L12 Fe3Ga (space group Pm-3m, #221) by r2SCAN+SOC → calculated VBM–CBM gap 0.00 eV
Sr2RuNbO6 (space group I4/m, #87), 600 K by DFT (r2SCAN) → κ_lat (a axis) 2.3 W/(m·K), LTC along the b-axis 2.3 W/(m·K), κL,c 2.6 W/(m·K)